Simulation summary

compound  symmetry  method  remark  net magnetic moment [μB per formula unit]
double perovskite Cs2CuInBr6  -  PBE0  -  0.00
trigonal Hf2NF2  P-3m1  r2SCAN+rVV10  -  0.00
tetragonal Ir2FeNi  I-4m2  DFT-PBEsol  -  2.54
trigonal LaBMnO5  P31  DFT (r2SCAN)  another spin order may be lower  3.00
tetragonal Hf2Ti2SbAs  P4mm  DFT (r2SCAN)  -  0.00
tetragonal Cr2Pd4AgAu  I4/mmm  HISS  doubtful: the cells may be in different spin or electronic states, so their differences needn't come from the stated change; another spin order may be lower  7.89
orthorhombic ZrCoC2  Amm2  DFT (r2SCAN)  -  0.00
LaRuSi3  I4mm  DFT (r2SCAN)  -  0.00
orthorhombic MgCrPBr  Pmm2  LDA (VWN)  another spin order may be lower  4.0
rhombohedral ZrV2N2  R-3m  DFT-PBE  -  0.00
monoclinic BaCu8Mg2V6O26  Pm  DFT (r2SCAN)  -  0.00
CrTiHfN3  Imm2  rSCAN  another spin order may be lower  2.19
BaSr5TiRu3SbO18  R3  DFT (r2SCAN)  -  0.00
rhombohedral RuAgF6  R-3  DFT-PBEsol  other calculations of this phase find no net moment  3.00
monoclinic Mn5(TeO3)4Cl2  P21/c  r2SCAN+U+rVV10  the magnetic order is undecided  5.00
trigonal BaSrSnS3  P3m1  r2SCAN+rVV10  -  0.00
Ca2Ag2MnNi7  Pm  DFT (r2SCAN)  another spin order may be lower  7.21
orthorhombic SrPtZn  Pnma  DFT (r2SCAN)  -  0.00
rhombohedral Mo2Mn4ZnAl  R-3m  DFT-PBE  -  2.99
trigonal Sc2Br3Cl3  P31m  r2SCAN+D4  -  0.00
monoclinic manganese telluride  Cm  DFT (r2SCAN)  -  0.00
trigonal HfV2S4Se2  P-3m1  rVV10+SOC  another spin order may be lower  2.07
TaCrN2  P-6  DFT-PBEsol  another spin order may be lower  1.11
monoclinic Co2Pd5Ni5  C2/m  DFT-PBEsol  -  8.80
orthorhombic cesium strontium chloride  Imma  DFT (r2SCAN)  -  0.00
monoclinic MgSb4O9  P2/c  hybrid DFT (HSE06)  -  0.00
trigonal LiHfSe2  P-3m1  DFT (r2SCAN)  -  0.00
monoclinic Pb2CdNpO6  P21/c  DFT (r2SCAN)  -  0.00
RbAl3SiSb2  Ama2  hybrid DFT (HSE06)  -  0.00
Na3Fe2O3N  P21  DFT (r2SCAN)  -  0.00
Cu4SnTe4  P-1  r2SCAN+rVV10  -  0.00
rhombohedral U2PS  R-3m  DFT (r2SCAN)  -  5.33